r2SCAN gives LaRhAs [I4_1md] a ħΩ_p of 3.0 eV, an rms Fermi velocity √⟨v_F²⟩ of 0.40 ×10⁶ m/s, an Allen–Dynes logarithmically averaged phonon energy of 11 meV, a root-mean-square phonon energy ħω_2 weighted by electron–phonon coupling of 14 meV, a λ⟨ω²⟩ of 110 meV² and a phonon energy ħω where cumulative λ(ω) reaches λ/2 of 11 meV. r2SCAN predicts that RbLiAmO3 [Cmcm] has a Li quadrupolar coupling constant CQ (absolute value) of 0.126 MHz and a max. NQR freq. (Li) of 0.067 MHz. r2SCAN+U gives U2O3 [P-3m1] a maximum magnetic moment on an individual atom of 2.20 Bohr magnetons, a magnetization of 0.00 T and a magnetic energy difference ΔE = E_other − EFM (lowest-energy other order) of -56 meV per magnetic atom. PBEsol gives K2PtS2 [Immm] (remark: without LO-TO splitting) a top zone-centre optical mode of 351 cm-1. r2SCAN+rVV10 with HSE06 band edges gives a F atom occupying a S lattice site in Ga2TeS2 [Cc] (4a position (0.19, 0.09, 0.61), optimal growth conditions for forming this defect) a formation energy E_f of the defect with charge +1 for a Fermi level at the top of the valence band of -0.23 eV, a formation energy E_f of the defect with charge 0 for a Fermi level at the top of the valence band of 1.46 eV and a formation energy E_f of the defect with charge -1 for a Fermi level at the top of the valence band of 2.90 eV. HSE06 predicts that Cu3FeSe4 [P-43m] has a calculated band gap of 0.00 eV. r2SCAN+U+rVV10 predicts that NiMo2O7 [P-1] has a ΔHf of -1.75 eV per atom. r2SCAN+rVV10 predicts that AgTaCl6 [R-3] has a calculated band gap of 2.17 eV. r2SCAN predicts that TiN2 [I4/mmm] has a volume per atom of 10.9 Å3/atom. r2SCAN predicts that AuAlS2 [C2/c] has an electron effective mass in a direction tilted 26 degrees from the c axis of 0.16 mₑ, an electron mass parallel to the b-axis of 0.37 mₑ and a conduction-band effective mass at 19° from [101] of 0.78 mₑ. r2SCAN with spin–orbit coupling gives n-type carriers in ordered BaTe0.25Se0.75 [Pmmm] a S (900 K, doping 1e+18 cm⁻³) of -640 uV/K, a S (900 K, doping 1e+19 cm⁻³) of -442 uV/K, a S (900 K, doping 1e+20 cm⁻³) of -248 uV/K and a S (900 K, doping 1e+21 cm⁻³) of -89 uV/K. r2SCAN predicts that Ag3Ga2 [Pnma] has an interband contribution to ε2 at 0.5 eV of 133, an interband contribution to ε2 at 0.75 eV of 71, an interband contribution to ε2 at 1 eV of 64, an interband contribution to ε2 at 1.25 eV of 57, an interband contribution to ε2 at 1.5 eV of 37 and an interband contribution to ε2 at 2 eV of 16.